Computed values

trigonal Cd1 O3 Zn2 (P3m1), +0.75% equibiaxial strain in (10-10) by BEEF-vdW -> energy relative to the unstrained cell 0.692 meV/atom, mean in-plane stress, positive in tension 1.169 GPa
rhombohedral Ba2 La1 O6 Sb1 (R-3), -1.5% equibiaxial strain in (0001) by PET-OMat-S (machine-learned potential) -> energy relative to the unstrained cell 4.307 meV/atom, mean in-plane stress, positive in tension -2.772 GPa